First-principles data

- Bi2Zn3 (Pn-3m): SevenNet-l3i5 (machine-learned potential) unit cell volume 288.9 Å³, number of atoms in the cell 10
- pyrochlore Mn2Lu2O7: r2SCAN meta-GGA volume of the unit cell (Z = 8) 939.8 Å³
- monoclinic Bi2Rh: GGA-PBE cell volume V 304.6 Å³, number of formula units Z 4
- Tc2Ge (Pnma): r2SCAN meta-GGA cell volume V (12 atoms) 171.5 Å³